Computed values

formula; symmetry; functional; remark; result
antifluorite Li6CoO4; -; PBEsol+U; -; "volume of the unit cell 200.3 Å³; number of atoms in the cell 22; volume per atom 9.107 Å³"
KMgAlAs2; P2/m; HSE06; -; volume of the unit cell (10 atoms) 254.4 Å³
CuAgHPS4; P1; PBEsol; -; "volume of the unit cell 140.6 Å³; number of atoms in the cell 8"
BaCu2GeSe4; P2/c; r²SCAN; -; "volume of the unit cell 428.0 Å³; number of formula units Z 2"
Rh5Pt3; P4/mmm; r²SCAN; -; "volume of the unit cell 114.4 Å³; number of atoms in the cell 8"
ZnAc2O4; I4/mmm; MACE-MPA-0 (machine-learned potential); -; "volume of the unit cell 211.7 Å³; number of formula units Z 2"
YVO3; Pm-3m; r²SCAN; "not the ground state; doubtful"; "volume of the unit cell 55.87 Å³; number of atoms in the cell 5; volume per atom 11.17 Å³"
wurtzite aluminium antimonide; P63mc; WC; -; volume of the unit cell (Z = 2) 116.3 Å³
WCu3; Pm-3m; PBEsol; -; "volume of the unit cell 50.75 Å³; number of formula units Z 1; volume per atom 12.69 Å³"
NH3F; R-3m; optB86b-vdW; -; "volume of the unit cell (hexagonal axes) 243.6 Å³; number of formula units Z 6"
Pd2InF7; C2/c; r²SCAN; -; "volume of the unit cell 608.4 Å³; number of formula units Z 4"
Cs5PdAs2; P63/mmc; r2SCAN+rVV10; -; "volume of the unit cell 652.2 Å³; number of atoms in the cell 16"